Calculated properties

monoclinic Y5SbS5 (space group No. 12)
functional: r2SCAN+rVV10
Y 4d orbital occupancy per atom: 2.0
Sb 5s orbital occupancy per atom: 1.4
antimony 5s band centre (filled states only, Fermi level at zero): -10.33 eV
Sb 5p orbital occupancy per atom: 3.8
antimony 5p band centre (filled states only, Fermi level at zero): -3.23 eV
S 3p orbital occupancy per atom: 4.7

tetragonal BaAg2SiSe4 (space group No. 121)
functional: PBEsol
mean atomic volume: 25.2 Å^3/atom

K2CuAgHf2Te6 (space group Amm2)
functional: PBEsol
remark: doubtful: two programs disagree under PBEsol
refractive index at a wavelength of 193 nm: 1.733

face-centered cubic Al(111) on top of orthorhombic BeSiN2(010)
functional: r2SCAN+rVV10
remark: this method failed a lab check: work of separation
W_sep: 1.71 J m⁻²

DyH3 (space group P-3c1)
functional: HSE06
undoped conductivity σ along lattice vector a divided by scattering time τ at 300 K: 0.011 ×10¹⁸ per Ω m s
undoped conductivity σ along lattice vector a divided by scattering time τ at 600 K: 0.27 ×10¹⁸ per Ω m s
undoped conductivity σ along lattice vector a divided by scattering time τ at 900 K: 0.97 ×10¹⁸ per Ω m s
conductivity-to-relaxation-time ratio (undoped, c direction, 300 K): 0.012 ×10¹⁸ per Ω m s
conductivity-to-relaxation-time ratio (undoped, c direction, 600 K): 0.27 ×10¹⁸ per Ω m s
conductivity-to-relaxation-time ratio (undoped, c direction, 900 K): 0.98 ×10¹⁸ per Ω m s

TlVO2(SO4)·3H2O (space group P21)
functional: r²SCAN
bandgap (r2SCAN, SOC not included): 2.97 eV

amorphous TiO2, Hf on Ti's site, mean over sites
functional: HSE06
remark: this method failed its lab check; a learned potential made the glass; the carrier often lies away from the defect
acceptor level (-/0) above E_v: 3.55 eV
acceptor level (-/0) below E_c: 0.69 eV

LaTaSe4 (space group Cmc21)
functional: HSE06
calculated electronic band gap: 0.58 eV

rhombohedral ZnSnBiSb (space group No. 160)
functional: r2SCAN+rVV10
antimony 5p density of states at the Fermi energy per eV per antimony atom: 0.11

HgxMg1−xS (x = 0.636) (space group No. 216), random-alloy phase
functional: HSE06
calculated electronic band gap: 1.55 eV

rhombohedral CuNiRu2O6 (space group No. 146)
functional: r2SCAN+U
max. atomic moment: 1.59 μB
μ_0M: 0.34 T
Fermi-level spin polarization magnitude: 100 %
energy of the lowest non-ferromagnetic order relative to the ferromagnetic state: -51 meV per magnetic atom

Y2ZnNiB2N2 (space group P-4m2)
functional: PBEsol
remark: without LO-TO splitting
ω_max(Γ): 1095 1/cm